Calculated properties

## BaRuPoO6 (P312)
DFT (r2SCAN) results
field gradient Vzz (Ba): -10.6 ×10²¹ V/m²
field gradient's asymmetry (Ba): 0.00
quadrupole coupling size (Ba): 60.4 MHz
highest NQR line (Ba): 30.2 MHz
field gradient Vzz (Ru): -0.41 ×10²¹ V/m²
field gradient's asymmetry (Ru): 0.00

## bulk Janus 3R-molybdenum sulfide selenide, F(Se)
r2SCAN+rVV10 with HSE06 band edges results
transition level above valence band (+1/0): 0.66 eV
transition level below conduction band (+1/0): 0.72 eV
transition level above valence band (0/-1): 1.17 eV
transition level below conduction band (0/-1): 0.21 eV

## AsS3Sc (Pnma, No. 62), F(S), 4c site (0.49, 0.25, 0.62), most favorable growth conditions for this defect
r2SCAN+rVV10 with HSE06 band edges results
formation energy with Fermi level at valence band top (charge +1): -0.54 eV
formation energy with Fermi level at valence band top (charge 0): 1.02 eV

## CuPd3Sc4 (P4/mmm, No. 123)
isotropic Eliashberg theory in PBEsol results
superconducting temperature by isotropic Eliashberg theory: 0.0 K

## LiYF4 (YLF) (I41/a, No. 88)
BLYP results
theoretical least direct gap: 7.97 eV
measured: optical gap 10.7 eV (single crystal, reflection spectra)

## Al2AuLaPd (P4/nmm, No. 129)
DFT (r2SCAN) results
states at the Fermi level per eV per atom of its element (La 5d): 0.95
states at the Fermi level per eV per atom of its element (La 4f): 0.075
states at the Fermi level per eV per atom of its element (Pd 4d): 0.25
states at the Fermi level per eV per atom of its element (Au 5d): 0.081
states at the Fermi level per eV per atom of its element (Al 3p): 0.54

## InIrRhZn (F-43m, No. 216)
DFT (r2SCAN) results
electrons per atom (filled shells, Rh 4d): 8.5
band centre from the Fermi level (filled shells, Rh 4d): -2.17 eV
electrons per atom (filled shells, Ir 5d): 8.3
band centre from the Fermi level (filled shells, Ir 5d): -2.32 eV
electrons per atom (filled shells, Zn 3d): 10
band centre from the Fermi level (filled shells, Zn 3d): -6.99 eV

## rutile CrO2 (P42/mnm)
r2SCAN+U results
reflectance (450 nm): 16 %
reflectance (550 nm): 13 %
reflectance (633 nm): 14 %
reflectance (650 nm): 17 %

## CrLu3Pr3SbTe (P-6, No. 174)
DFT (r2SCAN) results
remark: 4f moments left out
net moment: 0.00 μB per atom

## Au2Hf (I4/mmm, No. 139)
hybrid DFT (HSE06) results
energy of formation: -0.57 eV per atom

## AlF5Fe (Immm, No. 71)
r2SCAN+U results
highest mode slope: 11.0 cm-1/GPa
highest mode Gruneisen parameter: 1.70
least Gruneisen parameter of modes from 50 cm-1: -0.03
bulk modulus: 109 GPa

## NbVW (Cmme)
DFT (r2SCAN) results
width of hyperbolic range: 0.00 eV
mean interband ε2 from 800 to 2500 nm: 48

## Br2Cu3O6Se2 (C2/m, No. 12)
r2SCAN+rVV10 results
net moment: 0.00 μB per atom

## AgPdSn2Sr (I-4m2, No. 119)
DFT (r2SCAN) results
theoretical band gap with spin-orbit coupling: 0.00 eV

## 4H-silicon carbide (P63mc, No. 186), As(Si)–Va(C) complex
hybrid DFT (HSE06) results
transition level above valence band (+3/+2): 0.74 eV
transition level below conduction band (+3/+2): 2.40 eV
transition level above valence band (+2/+1): 0.85 eV
transition level below conduction band (+2/+1): 2.29 eV
transition level above valence band (+1/0): 2.04 eV
transition level below conduction band (+1/0): 1.10 eV

## melt-quenched amorphous SiTeSe (atomic ratio Si:Te:Se = 33:10:57)
r2SCAN+rVV10 results
remark: a learned potential made the glass
density: 3.414 g/cm³
Young's modulus: 13.638 GPa
mean coordination: 2.667
mean bond length: 2.328 Å
formation energy: -0.333 eV/atom

## AlGaSb2 (P3m1, No. 156), uniaxial [0001] strain of +1%
M08-HX results
theoretical band gap: 3.17 eV

## SnV5 (Cmmm, No. 65), Va(V)⁰, 2a position, fractional coordinates 0, 0, 0, vanadium-rich environment
DFT (r2SCAN) results
unrelaxed formation energy: 1.45 eV
change of net moment: 1.8 μB

## Co6Nb7 mu phase, (01-12) face, top layer NbCo2, then Nb
DFT (r2SCAN) results
surface energy: 2.73 J/m²

## BiO5V (C2/c, No. 15), (001)-plane biaxial strain: +0.75%
r2SCAN50+SOC results
theoretical smallest direct gap: 5.357 eV

## VB(010)/AlSb(110) junction
r2SCAN+rVV10 results
shortest distance across: 2.30 Å
interface dipole: -0.690 eV

## C3H9Cl3GaOP (Cc, No. 9)
r2SCAN+rVV10 results
distance to the next valence band: 0.00 eV

## Zr0.75Sc0.25Ge2 (Cmcm, No. 63), random-alloy phase
DFT (r2SCAN) results
energy of formation: -0.62 eV per atom

## C2Ge3La2SiW4 (I4mm, No. 107), uniaxial [110] strain of -1.6%
DFT (PBEsol) results
lowest optical phonon at the zone centre (negative if imaginary): 88.82 cm⁻¹